BaSrZrSnO6 (I-4) | PBE | unit cell volume (Z = 2): 288.3 Å³